Computed values

Calculations on SrLa2S2F4 [#139] with r²SCAN yield a per-axis rms displacement of Sr atoms from equilibrium at 0 K of 0.039 Å, a per-axis rms displacement of La atoms from equilibrium at 0 K of 0.034 Å, a per-axis rms displacement of S atoms from equilibrium at 0 K of 0.051 Å and a per-axis rms displacement of F atoms from equilibrium at 0 K of 0.064 Å. With r2SCAN+rVV10, we obtain for GeP3 [#166] a per-axis rms displacement of Ge atoms from equilibrium at 0 K of 0.043 Å and a per-axis rms displacement of P atoms from equilibrium at 0 K of 0.050 Å. Calculations on YAgO2 [#194] with r²SCAN yield a per-axis rms displacement of Ag atoms from equilibrium at 0 K of 0.049 Å, a per-axis rms displacement of Y atoms from equilibrium at 0 K of 0.037 Å and a per-axis rms displacement of O atoms from equilibrium at 0 K of 0.055 Å. Calculations on Ga2P3O9F3 [#176] with r²SCAN yield a per-axis rms displacement of Ga atoms from equilibrium at 0 K of 0.040 Å, a per-axis rms displacement of P atoms from equilibrium at 0 K of 0.041 Å, a per-axis rms displacement of O atoms from equilibrium at 0 K of 0.061 Å and a per-axis rms displacement of F atoms from equilibrium at 0 K of 0.066 Å. Calculations on Th3P4-type Th3As4 with r2SCAN+rVV10 yield a per-axis rms displacement of Th atoms from equilibrium at 0 K of 0.029 Å and a per-axis rms displacement of As atoms from equilibrium at 0 K of 0.040 Å. With r²SCAN, we obtain for cuprokalininite (CuCr2S4) a per-axis rms displacement of Cu atoms from equilibrium at 0 K of 0.045 Å, a per-axis rms displacement of Cr atoms from equilibrium at 0 K of 0.043 Å and a per-axis rms displacement of S atoms from equilibrium at 0 K of 0.048 Å. Calculations on SrMg3Si2 [#12] with r²SCAN yield a per-axis rms displacement of Sr atoms from equilibrium at 0 K of 0.046 Å, a per-axis rms displacement of Mg atoms from equilibrium at 0 K of 0.061 Å and a per-axis rms displacement of Si atoms from equilibrium at 0 K of 0.056 Å. Calculations on Zr9S2 [#141] with r²SCAN yield a per-axis rms displacement of Zr atoms from equilibrium at 0 K of 0.038 Å and a per-axis rms displacement of S atoms from equilibrium at 0 K of 0.047 Å. With r²SCAN, we obtain for Y2Si4CN6 [#14] a per-axis rms displacement of Y atoms from equilibrium at 0 K of 0.037 Å, a per-axis rms displacement of Si atoms from equilibrium at 0 K of 0.039 Å, a per-axis rms displacement of C atoms from equilibrium at 0 K of 0.047 Å and a per-axis rms displacement of N atoms from equilibrium at 0 K of 0.053 Å. Calculations on Bi2Mg4O9 [#165] with r²SCAN yield a per-axis rms displacement of Bi atoms from equilibrium at 0 K of 0.027 Å, a per-axis rms displacement of Mg atoms from equilibrium at 0 K of 0.050 Å and a per-axis rms displacement of O atoms from equilibrium at 0 K of 0.054 Å. With r²SCAN, we obtain for CuAl [#62] a per-axis rms displacement of Cu atoms from equilibrium at 0 K of 0.044 Å and a per-axis rms displacement of Al atoms from equilibrium at 0 K of 0.053 Å. With r²SCAN, we obtain for Zr3Fe [C2/m] a per-axis rms displacement of Zr atoms from equilibrium at 0 K of 0.040 Å and a per-axis rms displacement of Fe atoms from equilibrium at 0 K of 0.047 Å. Calculations on Tm2CdS4 thiospinel with r²SCAN yield a per-axis rms displacement of Tm atoms from equilibrium at 0 K of 0.036 Å, a per-axis rms displacement of Cd atoms from equilibrium at 0 K of 0.043 Å and a per-axis rms displacement of S atoms from equilibrium at 0 K of 0.051 Å. With r²SCAN, we obtain for AgCu2PSe4 [#121] a per-axis rms displacement of Ag atoms from equilibrium at 0 K of 0.055 Å, a per-axis rms displacement of Cu atoms from equilibrium at 0 K of 0.056 Å, a per-axis rms displacement of P atoms from equilibrium at 0 K of 0.048 Å and a per-axis rms displacement of Se atoms from equilibrium at 0 K of 0.045 Å. With r2SCAN+rVV10, we obtain for ordered Mg0.25Cd0.5Zn0.25Te [#82] a per-axis rms displacement of Mg atoms from equilibrium at 0 K of 0.063 Å, a per-axis rms displacement of Cd atoms from equilibrium at 0 K of 0.048 Å, a per-axis rms displacement of Zn atoms from equilibrium at 0 K of 0.052 Å and a per-axis rms displacement of Te atoms from equilibrium at 0 K of 0.042 Å. Calculations on Hf2TiPt4Sb4 [#121] with r²SCAN yield a per-axis rms displacement of Hf atoms from equilibrium at 0 K of 0.028 Å, a per-axis rms displacement of Ti atoms from equilibrium at 0 K of 0.040 Å, a per-axis rms displacement of Pt atoms from equilibrium at 0 K of 0.029 Å and a per-axis rms displacement of Sb atoms from equilibrium at 0 K of 0.033 Å. With r²SCAN, we obtain for Er2(SeO3)3 [#2] a per-axis rms displacement of Er atoms from equilibrium at 0 K of 0.032 Å, a per-axis rms displacement of Se atoms from equilibrium at 0 K of 0.039 Å and a per-axis rms displacement of O atoms from equilibrium at 0 K of 0.064 Å. Calculations on SrCaSn2O6 [Pmc21] with r²SCAN yield a per-axis rms displacement of Sr atoms from equilibrium at 0 K of 0.039 Å, a per-axis rms displacement of Ca atoms from equilibrium at 0 K of 0.050 Å, a per-axis rms displacement of Sn atoms from equilibrium at 0 K of 0.029 Å and a per-axis rms displacement of O atoms from equilibrium at 0 K of 0.057 Å. Calculations on YRh3Si2 [Imma] with r²SCAN yield a per-axis rms displacement of Y atoms from equilibrium at 0 K of 0.041 Å, a per-axis rms displacement of Rh atoms from equilibrium at 0 K of 0.035 Å and a per-axis rms displacement of Si atoms from equilibrium at 0 K of 0.046 Å. With r²SCAN, we obtain for AlTaO4 [#88] a per-axis rms displacement of Al atoms from equilibrium at 0 K of 0.043 Å, a per-axis rms displacement of Ta atoms from equilibrium at 0 K of 0.026 Å and a per-axis rms displacement of O atoms from equilibrium at 0 K of 0.051 Å. Calculations on GaCrSbO6 [#102] with r2SCAN+U yield a per-axis rms displacement of Ga atoms from equilibrium at 0 K of 0.036 Å, a per-axis rms displacement of Cr atoms from equilibrium at 0 K of 0.035 Å, a per-axis rms displacement of Sb atoms from equilibrium at 0 K of 0.028 Å and a per-axis rms displacement of O atoms from equilibrium at 0 K of 0.052 Å. Calculations on GaAlAsP [R3m] with r²SCAN yield a per-axis rms displacement of Ga atoms from equilibrium at 0 K of 0.043 Å, a per-axis rms displacement of Al atoms from equilibrium at 0 K of 0.051 Å, a per-axis rms displacement of As atoms from equilibrium at 0 K of 0.040 Å and a per-axis rms displacement of P atoms from equilibrium at 0 K of 0.047 Å. Calculations on BaTe3 [#113] with r2SCAN+rVV10 yield a per-axis rms displacement of Ba atoms from equilibrium at 0 K of 0.045 Å and a per-axis rms displacement of Te atoms from equilibrium at 0 K of 0.043 Å. Calculations on K2SiP2 [#72] with r2SCAN+rVV10 yield a per-axis rms displacement of K atoms from equilibrium at 0 K of 0.066 Å, a per-axis rms displacement of Si atoms from equilibrium at 0 K of 0.051 Å and a per-axis rms displacement of P atoms from equilibrium at 0 K of 0.057 Å.